First-principles data

Crystal	Symmetry	Theory	Result
Ca1 Ga1 Pt1	Pnma, #62	r²SCAN	visible light transmission (VLT) at 10 nm film thickness 33 %
Li1 Mo1 O3	Imm2, #44	r²SCAN	visible light transmission (VLT) at 10 nm film thickness 96 %; polarization contrast in reflectance at 633 nm 5 points; median-to-maximum ratio of the plasma frequencies along the three principal axes 1